| crystal | symmetry | functional | remark | dissociative adsorption barrier of gas-phase N2 (RPBE) [eV] | RPBE energy of N2 fragments coadsorbed on neighboring sites [eV] |
|---|---|---|---|---|---|
| K2MnAs2 (010) surface | Ibam, no. 72 | RPBE | on (010), next to As, K and Mn | 3.49 | 1.52 |